HSE06+SOC predicts that holes in TiNb2O7 (titanium niobium oxide) [Cm] (remark: The holes are so heavy that they may hop rather than move in bands, which the calculation assumes) has an absolute Seebeck coefficient S(T = 300 K) at doping level N = 1e+18 cm⁻³ of 713 μV/K, an absolute Seebeck coefficient S(T = 300 K) at doping level N = 1e+19 cm⁻³ of 514 μV/K, an absolute Seebeck coefficient S(T = 300 K) at doping level N = 1e+20 cm⁻³ of 314 μV/K and an absolute Seebeck coefficient S(T = 300 K) at doping level N = 1e+21 cm⁻³ of 102 μV/K.
HSE06+SOC predicts that electrons in Cs3CdBr5 [I4/mcm] has an absolute Seebeck coefficient S(T = 300 K) at doping level N = 1e+18 cm⁻³ of -391 μV/K, an absolute Seebeck coefficient S(T = 300 K) at doping level N = 1e+19 cm⁻³ of -202 μV/K and an absolute Seebeck coefficient S(T = 300 K) at doping level N = 1e+20 cm⁻³ of -63 μV/K.
HSE06+SOC predicts that holes in Li3B7O12 [P-1] (remark: The holes are so heavy that they may hop rather than move in bands, which the calculation assumes) has an absolute Seebeck coefficient S(T = 300 K) at doping level N = 1e+18 cm⁻³ of 713 μV/K, an absolute Seebeck coefficient S(T = 300 K) at doping level N = 1e+19 cm⁻³ of 514 μV/K, an absolute Seebeck coefficient S(T = 300 K) at doping level N = 1e+20 cm⁻³ of 316 μV/K and an absolute Seebeck coefficient S(T = 300 K) at doping level N = 1e+21 cm⁻³ of 112 μV/K.
HSE06+SOC gives electrons in BaInGeF [P4/nmm] an absolute Seebeck coefficient S(T = 300 K) at doping level N = 1e+21 cm⁻³ of 4 μV/K.
r²SCAN+SOC gives holes in AgCd2GaTe4 [I-42m] (remark: The undoped crystal's own electrons and holes change the coefficient by 10 μV/K or more up to 10¹⁸ per cm³ at 900 K, and the second set's often at heavier doping and lower temperature too. Those values hang on the gap, and on giving electrons and holes the same relaxation time. r2SCAN usually makes a gap too narrow. HSE06 gives these bands a gap of 1.18 eV) an absolute Seebeck coefficient S(T = 300 K) at doping level N = 1e+18 cm⁻³ of 433 μV/K, an absolute Seebeck coefficient S(T = 300 K) at doping level N = 1e+19 cm⁻³ of 250 μV/K, an absolute Seebeck coefficient S(T = 300 K) at doping level N = 1e+20 cm⁻³ of 108 μV/K and an absolute Seebeck coefficient S(T = 300 K) at doping level N = 1e+21 cm⁻³ of 33 μV/K.
r²SCAN+SOC predicts that holes in Ca3Ga2Ge4O14 (calcium gallogermanate) [C2] (remark: The holes are so heavy that they may hop rather than move in bands, which the calculation assumes) has an absolute Seebeck coefficient S(T = 300 K) at doping level N = 1e+18 cm⁻³ of 747 μV/K, an absolute Seebeck coefficient S(T = 300 K) at doping level N = 1e+19 cm⁻³ of 548 μV/K, an absolute Seebeck coefficient S(T = 300 K) at doping level N = 1e+20 cm⁻³ of 349 μV/K and an absolute Seebeck coefficient S(T = 300 K) at doping level N = 1e+21 cm⁻³ of 146 μV/K.
r²SCAN+SOC predicts that holes in BaSb2B4O12 [C2/c] (remark: The holes are so heavy that they may hop rather than move in bands, which the calculation assumes) has an absolute Seebeck coefficient S(T = 300 K) at doping level N = 1e+18 cm⁻³ of 679 μV/K, an absolute Seebeck coefficient S(T = 300 K) at doping level N = 1e+19 cm⁻³ of 481 μV/K, an absolute Seebeck coefficient S(T = 300 K) at doping level N = 1e+20 cm⁻³ of 288 μV/K and an absolute Seebeck coefficient S(T = 300 K) at doping level N = 1e+21 cm⁻³ of 128 μV/K.
r²SCAN+SOC predicts that electrons in CsMo3Se3 [P63/m] (remark: The undoped crystal's own electrons and holes change the coefficient by 10 μV/K or more up to 10²⁰ per cm³ at 300 K, up to 10²⁰ at 600 K and up to 10²¹ at 900 K, and the second set's often at heavier doping and lower temperature too. Those values hang on the gap, and on giving electrons and holes the same relaxation time. r2SCAN usually makes a gap too narrow. HSE06 gives these bands a gap of 0.02 eV) has an absolute Seebeck coefficient S(T = 300 K) at doping level N = 1e+18 cm⁻³ of -2 μV/K, an absolute Seebeck coefficient S(T = 300 K) at doping level N = 1e+19 cm⁻³ of -6 μV/K and an absolute Seebeck coefficient S(T = 300 K) at doping level N = 1e+21 cm⁻³ of -22 μV/K.
HSE06+SOC predicts that electrons in CsCuZrSe3 [Cmcm] has an absolute Seebeck coefficient S(T = 300 K) at doping level N = 1e+18 cm⁻³ of -602 μV/K, an absolute Seebeck coefficient S(T = 300 K) at doping level N = 1e+19 cm⁻³ of -404 μV/K, an absolute Seebeck coefficient S(T = 300 K) at doping level N = 1e+20 cm⁻³ of -213 μV/K and an absolute Seebeck coefficient S(T = 300 K) at doping level N = 1e+21 cm⁻³ of -49 μV/K.
r²SCAN+SOC predicts that holes in Cs2HgO2 [I4/mmm] has an absolute Seebeck coefficient S(T = 300 K) at doping level N = 1e+18 cm⁻³ of 706 μV/K, an absolute Seebeck coefficient S(T = 300 K) at doping level N = 1e+19 cm⁻³ of 508 μV/K, an absolute Seebeck coefficient S(T = 300 K) at doping level N = 1e+20 cm⁻³ of 313 μV/K and an absolute Seebeck coefficient S(T = 300 K) at doping level N = 1e+21 cm⁻³ of 139 μV/K.
r²SCAN+SOC gives electrons in ZnO (zinc oxide) [P63mc] an absolute Seebeck coefficient S(T = 300 K) at doping level N = 1e+18 cm⁻³ of -276 μV/K and an absolute Seebeck coefficient S(T = 300 K) at doping level N = 1e+19 cm⁻³ of -106 μV/K.
HSE06+SOC gives holes in cubic barium fluoride (remark: The holes are so heavy that they may hop rather than move in bands, which the calculation assumes) an absolute Seebeck coefficient S(T = 300 K) at doping level N = 1e+18 cm⁻³ of 884 μV/K, an absolute Seebeck coefficient S(T = 300 K) at doping level N = 1e+19 cm⁻³ of 685 μV/K, an absolute Seebeck coefficient S(T = 300 K) at doping level N = 1e+20 cm⁻³ of 487 μV/K and an absolute Seebeck coefficient S(T = 300 K) at doping level N = 1e+21 cm⁻³ of 288 μV/K.
HSE06+SOC predicts that holes in PtIn6Si2O9 [Fm-3m] has an absolute Seebeck coefficient S(T = 300 K) at doping level N = 1e+18 cm⁻³ of 732 μV/K, an absolute Seebeck coefficient S(T = 300 K) at doping level N = 1e+19 cm⁻³ of 533 μV/K, an absolute Seebeck coefficient S(T = 300 K) at doping level N = 1e+20 cm⁻³ of 337 μV/K and an absolute Seebeck coefficient S(T = 300 K) at doping level N = 1e+21 cm⁻³ of 151 μV/K.
r²SCAN+SOC gives holes in SrAg2SnSe2S2 [C2] (remark: The undoped crystal's own electrons and holes change the coefficient by 10 μV/K or more up to 10¹⁸ per cm³ at 600 K and up to 10¹⁹ at 900 K, and the second set's often at heavier doping and lower temperature too. Those values hang on the gap, and on giving electrons and holes the same relaxation time. r2SCAN usually makes a gap too narrow. HSE06 gives these bands a gap of 0.83 eV) an absolute Seebeck coefficient S(T = 300 K) at doping level N = 1e+18 cm⁻³ of 387 μV/K, an absolute Seebeck coefficient S(T = 300 K) at doping level N = 1e+19 cm⁻³ of 199 μV/K and an absolute Seebeck coefficient S(T = 300 K) at doping level N = 1e+20 cm⁻³ of 63 μV/K.
HSE06+SOC gives holes in ScRuP [P-62m] an absolute Seebeck coefficient S(T = 300 K) at doping level N = 1e+18 cm⁻³ of -2 μV/K, an absolute Seebeck coefficient S(T = 300 K) at doping level N = 1e+19 cm⁻³ of -2 μV/K, an absolute Seebeck coefficient S(T = 300 K) at doping level N = 1e+20 cm⁻³ of -2 μV/K and an absolute Seebeck coefficient S(T = 300 K) at doping level N = 1e+21 cm⁻³ of -3 μV/K.
r²SCAN+SOC predicts that electrons in alpha-sodium monouranate (remark: The electrons are so heavy that they may hop rather than move in bands, which the calculation assumes) has an absolute Seebeck coefficient S(T = 300 K) at doping level N = 1e+18 cm⁻³ of -797 μV/K, an absolute Seebeck coefficient S(T = 300 K) at doping level N = 1e+19 cm⁻³ of -599 μV/K, an absolute Seebeck coefficient S(T = 300 K) at doping level N = 1e+20 cm⁻³ of -400 μV/K and an absolute Seebeck coefficient S(T = 300 K) at doping level N = 1e+21 cm⁻³ of -199 μV/K.